Simulation summary

## Ni<sub>2</sub>Fe<sub>2</sub>Zr<sub>7</sub>HfAs<sub>4</sub> (#8)
r²SCAN results
cell volume V: 563.8 Å³
number of formula units Z: 2

## Nb<sub>8</sub>CaO<sub>14</sub> (#55)
r²SCAN results
cell volume: 559.4 Å³
number of formula units Z: 2